Calculated properties

Cs3Al2P3 (P21/m) by r2SCAN+rVV10 -> B/G 1.63, longitudinal speed of sound 3.61 km s⁻¹, speed of sound (transverse waves) 2.10 km s⁻¹, average sound velocity 2.33 km s⁻¹, Debye temperature (Θ_D) 225 K, glass limit of κ_lat 0.46 W/m-K
WSe2/MoTe2 vdW heterojunction by r2SCAN+rVV10 with HSE06 band edges -> barrier height for electrons going from MoTe2 to WSe2 0.230 eV
InIr4La (F-43m) by DFT-r2SCAN -> DOS at E_F 1.14 per eV per atom
Sr(NH2)2 (P21/c) by DFT-r2SCAN -> elastic constant C44 24.9 GPa, elastic constant C55 14.8 GPa, elastic constant C66 15.2 GPa, elastic constant C15 -4.2 GPa, elastic constant C25 13.7 GPa, elastic constant C35 4.3 GPa
MoSc2Ba3O9 (P-3m1), conduction-band electrons by HSE06 + spin-orbit coupling -> Seebeck coefficient at 600 K and a carrier concentration of 1e+18 cm⁻³ -759 μV/K, Seebeck coefficient at 600 K and a carrier concentration of 1e+19 cm⁻³ -560 μV/K, Seebeck coefficient at 600 K and a carrier concentration of 1e+20 cm⁻³ -362 μV/K, Seebeck coefficient at 600 K and a carrier concentration of 1e+21 cm⁻³ -167 μV/K
CaFeSn(PO4)3 (R3c), (01-12) surface by r2SCAN+U (remark: may be polar) -> surface energy per unit area 0.96 J/m²
Pd2Pt6Ga (P42/mnm) by DFT-r2SCAN -> main component V_zz of the EFG tensor at Pd -1.40 ×10²¹ V/m², absolute value of eQV_zz/h at the palladium nucleus 22.3 MHz, highest NQR transition frequency for Pd 6.43 MHz, main component V_zz of the EFG tensor at Ga 0.54 ×10²¹ V/m², EFG asymmetry parameter η at the Ga site 0.44
SnAg3Ba (Imma) by DFT-r2SCAN -> product of resistivity and electron mean free path along the least favourable axis 30.7 ×10⁻¹⁶ Ω m²